Computed values

* trigonal Ge<sub>3</sub>Sn [P3m1, #156]: MACE-MPA-0 (machine-learned potential) volume of the conventional unit cell 105.2 Å³, number of formula units Z 1, volume per atom 26.29 Å³
* tetragonal Mn<sub>3</sub>Pt<sub>2</sub>Pd<sub>5</sub> intermetallic [P4/mmm, #123]: optPBE-vdW volume of the conventional unit cell 153.4 Å³, number of formula units Z 1
* orthorhombic Cd<sub>3</sub>ZnO<sub>4</sub> (cadmium zinc oxide) [Pmn2<sub>1</sub>, #31]: HSE06 volume of the conventional unit cell 241.4 Å³, number of formula units Z 2
* Ca2MgTaO5F [Pc]: r2SCAN volume of the conventional unit cell 239.8 Å³, number of formula units Z 2
* monoclinic MgMoSe<sub>4</sub> (magnesium molybdenum selenide) [P2/c, #13]: PBEsol volume of the conventional unit cell (12 atoms) 273.5 Å³
* tetragonal Au<sub>2</sub>HgSiSe<sub>4</sub> [I-42m, #121]: r²SCAN0 volume of the conventional unit cell (Z = 2) 399.4 Å³
* B2 CdO: PBEsol volume of the conventional unit cell 24.10 Å³, number of formula units Z 1
* monoclinic MgFe<sub>2</sub>Mo<sub>2</sub>O<sub>8</sub>Cl<sub>2</sub> [C2/m, #12]: r²SCAN+U volume of the conventional unit cell (30 atoms) 501.9 Å³, volume per atom 16.73 Å³
* rutile TiO<sub>2</sub> [P4<sub>2</sub>/mnm, #136]: N12-SX volume of the conventional unit cell (Z = 2) 61.90 Å³
* rhombohedral In<sub>2</sub>B<sub>3</sub>As<sub>2</sub>Sb<sub>3</sub> [R3m, #160]: r2SCAN volume of the conventional unit cell (hexagonal axes) 658.3 Å³, number of formula units Z 3
* Cs2KI3 [P-3m1]: LDA volume of the conventional unit cell (6 atoms) 284.8 Å³
* tetragonal MgRuSi (magnesium ruthenium silicide) [P4/nmm, #129]: r2SCAN volume of the conventional unit cell (Z = 2) 99.96 Å³, volume per atom 16.66 Å³
* cubic YScZnAg intermetallic [F-43m, #216]: rSCAN volume of the conventional unit cell 340.7 Å³, number of formula units Z 4
* triclinic MoH<sub>5</sub>C<sub>9</sub>O<sub>3</sub>F<sub>3</sub> [P1, #1]: r²SCAN+rVV10 volume of the conventional unit cell 240.9 Å³, number of formula units Z 1
* orthorhombic MgSiAsP [I2<sub>1</sub>2<sub>1</sub>2<sub>1</sub>, #24]: MACE-MPA-0 (machine-learned potential) volume of the conventional unit cell (Z = 4) 359.9 Å³, volume per atom 22.49 Å³
* monoclinic Sc<sub>2</sub>CoSiGe [C2/m, #12]: r2SCAN volume of the conventional unit cell (20 atoms) 326.7 Å³
* hexagonal KCuZr(CN<sub>2</sub>)<sub>3</sub> [P6<sub>3</sub>, #173]: r²SCANh volume of the conventional unit cell 339.4 Å³, number of formula units Z 2
* CsHoCdTe3 [Cmcm]: r2SCAN volume of the conventional unit cell 913.7 Å³, number of atoms in the cell 24, volume per atom 38.07 Å³
* triclinic PbP<sub>2</sub>O<sub>7</sub> [P-1, #2]: r²SCAN+rVV10 volume of the conventional unit cell (Z = 2) 269.8 Å³
* orthorhombic Rh<sub>2</sub>Sn intermetallic [Pnma, #62]: SevenNet-l3i5 (machine-learned potential) volume of the conventional unit cell (12 atoms) 195.4 Å³, volume per atom 16.28 Å³
* hexagonal CsF (cesium fluoride) [P6<sub>3</sub>/mmc, #194]: r2SCAN volume of the conventional unit cell 131.3 Å³, number of atoms in the cell 4
* tetragonal Rb<sub>2</sub>SrPa<sub>2</sub>O<sub>7</sub> (rubidium strontium protactinium oxide) [I4/mmm, #139]: r2SCAN volume of the conventional unit cell 440.9 Å³, number of atoms in the cell 24
* Pt5Cu2Sn [Pbam]: r2SCAN volume of the conventional unit cell (16 atoms) 239.8 Å³
* monoclinic EuNiGe (europium nickel germanide) [P2<sub>1</sub>/c, #14]: PBE+U volume of the conventional unit cell 255.4 Å³, number of atoms in the cell 12, volume per atom 21.28 Å³
* monoclinic Cd<sub>2</sub>HgSe<sub>3</sub> (cadmium mercury selenide) [Cc, #9]: HSE06 volume of the conventional unit cell 700.9 Å³, number of formula units Z 4
* β-MnO2 [P42/mnm]: PET-OMat-S (machine-learned potential) volume of the conventional unit cell (6 atoms) 58.59 Å³
* monoclinic CaP<sub>2</sub>SO<sub>9</sub> [P2<sub>1</sub>, #4]: r2SCAN volume of the conventional unit cell 343.2 Å³, number of formula units Z 2, volume per atom 13.20 Å³
* RbY2CuTe4 [Cmcm]: r²SCAN+rVV10 volume of the conventional unit cell (Z = 4) 1013 Å³
* Tm3Mn3B [I41/amd]: PBE volume of the conventional unit cell (Z = 8) 1080 Å³
* orthorhombic Cu<sub>2</sub>NiSiS<sub>4</sub> [Fmm2, #42]: r2SCAN volume of the conventional unit cell 556.5 Å³, number of atoms in the cell 32
* Nb5VC6 [P-3m1]: r2SCAN volume of the conventional unit cell 130.6 Å³, number of atoms in the cell 12
* monoclinic ordered HgSe<sub>0.25</sub>S<sub>0.75</sub> [Pm, #6]: r²SCAN+rVV10 volume of the conventional unit cell 200.6 Å³, number of atoms in the cell 8